Simulation summary

orthorhombic AgPaS3 (Pmc2_1, No. 26) was studied in DFT (r2SCAN), where its energy above the hull (EAH) equals 103 meV atom⁻¹, its cohesive energy equals 4.81 eV atom⁻¹, its density of states at the Fermi energy equals 0.04 per eV per atom, its bare Sommerfeld coefficient equals 0.40 mJ/(mol K²), its density equals 6.59 g cm⁻³ and its formation energy with SOC equals -1.197 eV atom⁻¹.
Within DFT (r2SCAN), cubic Ti6PdIn (Pm-3, No. 200) is found to have an energy above the hull (EAH) of 24 meV atom⁻¹, a cohesive energy of 4.57 eV atom⁻¹, a density of states at the Fermi energy of 1.05 per eV per atom, a bare Sommerfeld coefficient of 19.84 mJ/(mol K²) and a density of 6.21 g cm⁻³.
hexagonal Hf6NiSb2 (P-62m, No. 189) was studied in DFT (r2SCAN), where its energy above the hull (EAH) equals 0.0 meV atom⁻¹, its cohesive energy equals 5.87 eV atom⁻¹, its density of states at the Fermi energy equals 0.54 per eV per atom, its bare Sommerfeld coefficient equals 11.52 mJ/(mol K²), its density equals 12.36 g cm⁻³ and its formation energy with SOC equals -0.553 eV atom⁻¹.
orthorhombic TaCo6Al5 (Cmmm, No. 65) was studied in DFT (r2SCAN), where its energy above the hull (EAH) equals 32 meV atom⁻¹, its cohesive energy equals 5.02 eV atom⁻¹, its density of states at the Fermi energy equals 0.32 per eV per atom, its bare Sommerfeld coefficient equals 8.9 mJ/(mol K²), its density equals 7.72 g cm⁻³ and its formation energy with SOC equals -0.495 eV atom⁻¹.
orthorhombic ZrTiIr (Pnma, No. 62) was studied in DFT (r2SCAN), where its energy above the hull (EAH) equals 24 meV atom⁻¹, its cohesive energy equals 6.65 eV atom⁻¹, its density of states at the Fermi energy equals 0.75 per eV per atom, its bare Sommerfeld coefficient equals 5.28 mJ/(mol K²), its density equals 9.98 g cm⁻³ and its formation energy with SOC equals -0.819 eV atom⁻¹.
monoclinic Au13Ga5 (Pm, No. 6) was studied in DFT (r2SCAN), where its energy above the hull (EAH) equals 59 meV atom⁻¹, its cohesive energy equals 3.33 eV atom⁻¹, its density of states at the Fermi energy equals 0.23 per eV per atom, its bare Sommerfeld coefficient equals 9.9 mJ/(mol K²), its density equals 15.76 g cm⁻³ and its formation energy with SOC equals -0.073 eV atom⁻¹.
tetragonal ZrMnAl5 (P4/mmm, No. 123) was studied in DFT (r2SCAN), where its energy above the hull (EAH) equals 66 meV atom⁻¹, its cohesive energy equals 4.19 eV atom⁻¹, its density of states at the Fermi energy equals 0.29 per eV per atom, its bare Sommerfeld coefficient equals 4.76 mJ/(mol K²) and its density equals 3.98 g cm⁻³.
Within DFT (r2SCAN), tetragonal Ba2Au5Ge2 (P4/mmm, No. 123) is found to have an energy above the hull (EAH) of 105 meV atom⁻¹, a cohesive energy of 3.72 eV atom⁻¹, a density of states at the Fermi energy of 0.34 per eV per atom, a bare Sommerfeld coefficient of 7.29 mJ/(mol K²), a density of 9.47 g cm⁻³ and a formation energy with SOC of -0.494 eV atom⁻¹.